| formula | symmetry | case | method | remark | result |
|---|---|---|---|---|---|
| orthorhombic MgCu2SiSe4 | Pmn21 | - | r²SCAN+rVV10 | - | energy of the cheapest swap of two unlike atoms 0.27 eV |
| orthorhombic PdAs | Pnma | - | r2SCAN meta-GGA | - | interband ε2 (3 eV) 10; interband ε2 (5 eV) 7.8 |
| orthorhombic Mo5V6Nb | Cmmm | - | r2SCAN meta-GGA | - | bulk modulus 225 GPa |
| tetragonal Ni2CoMn | P4/mmm | - | r2SCAN meta-GGA | - | largest atomic moment 3.54 μB; magnetisation 1.76 T; size of the spin polarisation at Fermi level 39 %; lead of parallel spins over the best other order 90 meV per magnetic atom |
| MnNiRhAl | F-43m | - | r2SCAN meta-GGA | - | states at the Fermi level 0.25 per eV per atom |
| Li2GeF6 | P-31m | - | r2SCAN meta-GGA | without LO-TO splitting | highest zone-center phonon frequency 619 cm-1 |
| Ac(110)/Ba2CaWO6(112), coincidence cell 3 | - | - | r²SCAN+rVV10 | - | shortest distance across 2.59 Å; interface dipole 0.526 eV |
| orthorhombic BaGe6N8 | Imm2 | - | r2SCAN meta-GGA | - | elastic constant (C44) 56.7 GPa; elastic constant (C55) 101 GPa; elastic constant (C66) 64.4 GPa |
| LaAg3In2 | P63/mmc | - | r2SCAN meta-GGA | - | lattice constant a 4.816 Å; lattice constant c 13.54 Å; density 8.452 g/cm³; mean distance to the nearest neighbour 2.950 Å; shortest distance between two atoms 2.887 Å |
| Ba2SrCaNi | P4/mmm | - | r2SCAN meta-GGA | - | resistivity times mean free path along worst axis 35.3 ×10⁻¹⁶ Ω m² |
| monoclinic YSrO | C2/m | - | r²SCAN+rVV10 | - | formation energy -2.10 eV/atom |
| BaFe2(PO4)2 | P1 | at 600 K | r²SCAN+U | - | median speed (heat carriers along the best direction) 2.1 km/s; median lifetime (heat carriers along the best direction) 1.7 ps |
| tetragonal TmB2C2 | P4/mbm | - | r2SCAN meta-GGA | - | states at the Fermi level per eV per atom of its element (Tm 5d) 0.45; states at the Fermi level per eV per atom of its element (B 2p) 0.091; states at the Fermi level per eV per atom of its element (C 2p) 0.062 |
| Cd3Hg2S2Te3 | Imm2 | - | r2SCAN meta-GGA | doubtful: the gap is so narrow that the bands may be inverted | mean electron effective mass 0.05 m_e |
| B2 GaCo | Pm-3m | uniaxial ε_[001] = +2%, ε⊥ = 0 | DFT (PBEsol) | - | lowest optical phonon at the zone centre (negative if imaginary) 230.9 cm⁻¹ |
| trigonal cesium aluminum molybdate (CsAlMo2O8) | P-3m1 | electrons as charge carriers | HSE06 + SOC | - | Seebeck coefficient at 600 K (doping 1e+18 per cm³) -810 μV/K; Seebeck coefficient at 600 K (doping 1e+19 per cm³) -612 μV/K; Seebeck coefficient at 600 K (doping 1e+20 per cm³) -413 μV/K; Seebeck coefficient at 600 K (doping 1e+21 per cm³) -216 μV/K |
| rhombohedral Bi2AgSbS6 | R3 | - | r²SCAN+rVV10 and r²SCAN | - | elastic constant (C15) 4.5 GPa |
| monoclinic CuPt6Ni | C2/m | - | r2SCAN meta-GGA | - | plasma frequency 4.33 eV; rms Fermi velocity 3.08 ×10⁵ m/s; resistivity times mean free path 10.1 ×10⁻¹⁶ Ω m²; lowest plasma frequency 4.25 eV; highest plasma frequency 4.41 eV; resistivity times mean free path along best axis 9.43 ×10⁻¹⁶ Ω m² |
| orthorhombic Mg2LaCa2 | Cmcm | - | r2SCAN meta-GGA | - | log moment slope with log volume -0.24; hydrostatic bulk modulus 25.7 GPa |
| cubic SnZnRhLi | F-43m | - | r2SCAN meta-GGA | - | plasma frequency 7.31 eV; rms Fermi velocity 9.43 ×10⁵ m/s; resistivity times mean free path 8.82 ×10⁻¹⁶ Ω m² |
| monoclinic Ra2CuP2O8 | C2/m | - | r2SCAN meta-GGA | - | sizes of spin moments (with spin-orbit coupling, Cu) 0.68 μB |
| cubic BiPt7 | Fm-3m | - | r2SCAN meta-GGA | - | states at the Fermi level per eV per atom of its element (Pt 5d) 1.28; states at the Fermi level per eV per atom of its element (Bi 6s) 0.064; states at the Fermi level per eV per atom of its element (Bi 6p) 0.15 |
| orthorhombic potassium hexafluorozirconate (K2ZrF6) | Cmcm | - | r2SCAN meta-GGA | has imaginary modes; without LO-TO splitting | highest zone-center phonon frequency 542 cm-1 |
| MnRhTiS4 | Cm | - | r2SCAN meta-GGA | - | field gradient Vzz (Ti) -2.56 ×10²¹ V/m²; field gradient's asymmetry (Ti) 0.02; quadrupole coupling size (Ti) 15.3 MHz; highest NQR line (Ti) 3.28 MHz |
| tetragonal Ru3V2Ta | P4/mmm | - | r2SCAN meta-GGA | - | states at Fermi level with spin-orbit coupling 0.75 per eV per atom; cohesive energy with spin-orbit coupling 6.18 eV/atom |
| trigonal Hf2PdO6 | P321 | - | r²SCAN+rVV10 | - | net magnetic moment 0.00 μB/atom |
| trigonal PoBiBr | P3m1 | uniaxial ε_[11-20] = +3%, ε⊥ = 0 | HSE06+D3 | - | computed band gap 1.20 eV |
| triclinic PtAg2TlBr8 | P-1 | - | r²SCAN+rVV10 | - | states at the Fermi level 0.24 per eV per atom |
| TaTi5O12 | C2/m | neutral O vacancy (site 2 of 5), 36-atom cell | r2SCAN meta-GGA | - | mean outward shift of the defect site's first shell of neighbours 0.304 Å; largest shift of a host atom 0.317 Å |
| rhombohedral Be2BiRbF8 | R32 | - | r2SCAN meta-GGA | - | distance to the next valence band 0.16 eV |
| MgCdZn3Te5 | Imm2 | - | DFT (PBEsol) | - | formation energy -0.47 eV/atom |
| orthorhombic Sn2Zn2Y | Cmcm | - | r2SCAN meta-GGA | - | shear modulus 38.7 GPa; Young's modulus 97.9 GPa; Poisson ratio 0.27; density 7.14 g/cm³; hydrostatic bulk modulus 69.4 GPa; universal anisotropy index 0.27 |